Computed values

C2H4CdN8O2 (P-1), N vacancy, site 2i at 0.24 0.89 1.0, in equilibrium with the phases into which the crystal would decompose / r²SCAN+rVV10 with HSE06 band edges / midgap formation energy 3.02 eV